DFT results

crystal	space group	system	functional	remark	formation energy [eV/atom]	lab value
WMoTe2S2	P-6m2	-	r2SCAN+rVV10	-	-0.52	-
Zn3GeO5	P2	-	r²SCAN	-	-1.67	-
Al₂AsP	#187	(1,1) superlattice	DFT-LDA	-	-0.35	-
SbAs (antimony arsenide)	#160	-	r2SCAN, corrected for spin-orbit coupling	-	0.00	-
BiAsO₄ (bismuth orthoarsenate)	#60	-	DFT-LDA	-	-1.64	BiAsO4 (phase not stated): formation enthalpy -795.21 kJ/mol (298.15 K)
Rh₄SrAs₁₂	#204	-	r²SCAN	-	-0.55	-
Al₃ZnNb₂	#194	-	r²SCAN	-	-0.40	-
C₁₂H₈Br₂AgN₄	#2	-	PET-OMat-S (machine-learned potential)	doubtful: it includes the strain energy of another functional's geometry	0.01	-